Simulation summary

When La2Bi4O9 (space group P21/c) is calculated with r²SCAN, the total spin moment is 0.00 μB per formula unit.
We ran r2SCAN+rVV10 on C$_{12}$H$_{8}$CuN$_{6}$O$_{7}$ (space group C2/c, no. 15) and found that its total spin moment is 1.00 μB per formula unit.
We ran r²SCAN on In$_{2}$MgLi (space group I-4m2, no. 119) and found that its total spin moment is 0.00 μB per formula unit.
We ran r²SCAN on Ni$_{8}$IrCoNb$_{2}$ (space group P-4m2, no. 115) (remark: doubtful: two programs disagree under PBEsol; another spin order may be lower) and found that its total spin moment is 4.19 μB per formula unit.
When Zn2Mn3OsO8 (space group R-3m) is calculated with r²SCAN, the total spin moment is 11.00 μB per formula unit.
When VAlSr$_{2}$O$_{6}$ (space group Fm-3m, no. 225) is calculated with r²SCAN, the total spin moment is 0.00 μB per formula unit.
When Mn9Be5Si13 (space group I4mm) is calculated with r²SCAN (remark: the magnetic order is undecided), the total spin moment is 0.69 μB per formula unit.
When Nb3MoO8 (space group Cmmm) is calculated with HSEsol (remark: another spin order may be lower), the total spin moment is 3.0 μB per formula unit.
When ScSiBi$_{4}$ (space group P2$_{1}$/m, no. 11) is calculated with r2SCAN+rVV10, the total spin moment is 0.00 μB per formula unit.
When Ca2SiB7 (space group Cmmm) is calculated with r²SCAN, the total spin moment is 0.00 μB per formula unit.
We ran HSE on Cu$_{3}$Co$_{4}$ (space group I4/mmm, no. 139) (remark: doubtful: the run may have ended in a false, metastable or unconverged electronic or spin state; another spin order may be lower) and found that its total spin moment is 7.43 μB per formula unit.
When Co$_{3}$B$_{2}$ (space group Pnnm, no. 58) is calculated with r²SCAN, the total spin moment is 0.00 μB per formula unit.
We ran r²SCAN on BeB$_{3}$ (space group Ima2, no. 46) and found that its total spin moment is 0.00 μB per formula unit.
When Cd$_{3}$Hg$_{2}$SeS$_{4}$ (space group Cm, no. 8) is calculated with r2SCAN+rVV10, the total spin moment is 0.00 μB per formula unit.
When AlGaBi$_{2}$O$_{6}$ (space group R3, no. 146) is calculated with r2SCAN+rVV10, the total spin moment is 0.00 μB per formula unit.
When NaPaO3 (space group R3c) is calculated with r2SCAN+rVV10, the total spin moment is 0.00 μB per formula unit.